First-principles data

According to PW91, inverse perovskite rubidium auride oxide has a unit cell volume (Z = 1) of 175.3 Å³.

According to r²SCAN, monoclinic Ca2Ag3Ga [No. 8] has a cell volume of 269.8 Å³ and a number of atoms in the cell of 12.